Crystal & Space group & Case & Functional & Remark & Result & experiment \\
\hline
Sn$_3$GaIn$_2$ & Cmmm, no. 65 & - & DFT (r2SCAN) & - & interband ε2 (3 eV) 5.8; interband ε2 (5 eV) 1.2 & - \\
Tc$_2$NiTlO$_8$ & C2/m, no. 12 & - & r2SCAN+U & - & field gradient Vzz (Tc) 7.74 ×10²¹ V/m²; field gradient's asymmetry (Tc) 0.57; quadrupole coupling size (Tc) 24.1 MHz; highest NQR line (Tc) 3.91 MHz & - \\
C$_{16}$H$_{28}$N$_2$O$_5$ & P1, no. 1 & - & r2SCAN+rVV10 shifted to the HSE06 gap & - & refractive index at long wavelengths 1.60; electronic permittivity 2.58; refractive index at 589 nm 1.62; birefringence at long wavelengths 0.075; birefringence at 589 nm 0.084; Abbe number 47 & - \\
ordered Cd$_{0.5}$Zn$_{0.5}$S$_{0.625}$Se$_{0.375}$ & R3m, no. 160 & on the lattice of Mg4Zn4S5Se3 & DFT-PBEsol & - & calculated band gap 0.8 eV & - \\
Zn$_7$Ta & Fm$\bar{3}$m, no. 225 & - & DFT-PBEsol & without LO-TO splitting & highest zone-center phonon 221 cm-1 & - \\
Re$_2$W$_3$B$_4$C$_3$ & P3m1, no. 156 & - & DFT (r2SCAN) & - & density 14.23 g/cm³; energy above competing phases 45 meV/atom; cohesive energy 7.49 eV/atom; states at Fermi level 0.22 per eV per atom & - \\
MoSeS & P$\bar{3}$m1, no. 164 & nitrogen dopant on a selenium site (NSe), in the growth that favours it most & r2SCAN+rVV10 with HSE06 band edges & - & formation energy with Fermi level in mid gap 0.99 eV & - \\
C15 Ni$_2$Pu & - & - & DFT (r2SCAN) & - & field gradient Vzz (Ni) -3.73 ×10²¹ V/m²; field gradient's asymmetry (Ni) 0.05; quadrupole coupling size (Ni) 14.6 MHz; highest NQR line (Ni) 7.31 MHz & - \\
monoclinic Cu$_2$GeS$_3$ & - & - & Boltzmann equation in the hybrid HSE06 & - & ratio of the best direction's lattice thermal conductivity to the worst's at 300 K by the Boltzmann equation in HSE06 1.27; lattice thermal conductivity in its worst direction at 300 K by the Boltzmann equation in HSE06 3.52 W/(m K); mean width of the phonons, as a share of their frequency, in HSE06 at 300 K 4.3 %; mean lattice thermal conductivity at 300 K by the Boltzmann equation in HSE06 3.90 W/(m K) & thermal conductivity = 1.2 W/(m K) (polycrystal, 298 K) \\
Cu(111) on Ta-ended Ta2B(001) (CuAl2 structure) & - & - & r2SCAN+rVV10 & - & work of separation 4.16 J/m²; work of adhesion (at most twice the metal's surface energy) 3.71 J/m²; contact angle 0 degrees; spacing 2.25 Å & - \\
Al$_4$MgCaC$_4$ & P$\bar{3}$m1, no. 164 & - & DFT (r2SCAN) & - & shear modulus 108 GPa; Young's modulus 256 GPa & - \\
GaZrSi$_2$ & Imma, no. 74 & - & DFT (r2SCAN) & - & magnetic moment 0.0 μB/atom & - \\
ZnSr$_2$P$_2$ & Ibam, no. 72 & lithium dopant on a strontium site (LiSr) & hybrid DFT (HSE06) & - & transition level above valence band (0/-1) 0.02 eV; transition level below conduction band (0/-1) 1.38 eV & - \\
PuBa$_2$O$_5$ & C2/c, no. 15 & - & DFT (r2SCAN) & - & hole mass (along c) 3.6 m_e; hole mass (normal to the bc plane) 27 m_e & - \\
IrLaSi & P2$_1$3, no. 198 & dilute boron dopant on a silicon site (BSi) & DFT (r2SCAN) & - & heat of solution at saturation 0.39 eV; change of volume -11.3 Å³ per solute atom & - \\
PbIBr & Pnma & interstitial Pb, in the growth that favours it most & r2SCAN+rVV10 with HSE06 band edges & further charges may be stable & formation energy with Fermi level in mid gap 0.85 eV & - \\
AlAg$_3$Ca$_2$Ge$_4$ & P$\bar{4}$m2, no. 115 & - & DFT (r2SCAN) & - & absorption of a small sphere in water (400 to 700 nm) 15 μm²/μm³; absorption of a small sphere in water (700 to 1350 nm) 6.4 μm²/μm³ & - \\
WCu$_2$Sr$_3$O$_9$ & P$\bar{3}$m1, no. 164 & - & r2SCAN+U & - & shear modulus 89 GPa; Young's modulus 224 GPa & - \\
MnNi14Sb & P4/mmm & - & DFT (r2SCAN) & - & mean Bader charge (Mn) 0.70 e; mean Bader charge (Ni) -0.07 e; mean Bader charge (Sb) 0.34 e & - \\
glassy (SnO$_2$)$_{0.561}$(Al$_2$O$_3$)$_{0.223}$(Ga$_2$O$_3$)$_{0.216}$ & - & - & r2SCAN+rVV10 & a learned potential made the glass & electronic dielectric constant 3.67; static dielectric constant 12.2 & - \\
Ga$_5$ZrSc$_4$ & P4/mmm, no. 123 & - & DFT (r2SCAN) & - & nearest neighbours (Sc–Ga) 2.93 Å; nearest neighbours (Zr–Ga) 2.95 Å & - \\
RuZn4 & I4/m & - & DFT (r2SCAN) & - & absorption of a small sphere in water (400 to 700 nm) 13 μm²/μm³; absorption of a small sphere in water (700 to 1350 nm) 3.6 μm²/μm³ & - \\
Ni4InSb & C2/m & - & DFT (r2SCAN) & - & lowest optical phonon at the zone centre (negative if imaginary) -65.23 cm⁻¹ & - \\
RuCuBaO$_5$ & P$\bar{1}$, no. 2 & - & DFT (r2SCAN) & - & shear modulus 39.9 GPa; Young's modulus 102 GPa; Poisson ratio 0.28; density 6.12 g/cm³; hydrostatic bulk modulus 64.9 GPa; universal anisotropy index 4.7 & - \\